{"compound": "BaPd2Ag3", "space_group": "P6/mmm", "method": "r²SCAN", "formation energy [eV per atom]": -0.33}
{"compound": "orthorhombic MgNiVO9P2", "space_group": "Pnma", "method": "r²SCAN+U", "net magnetic moment [μB per atom]": 0.00}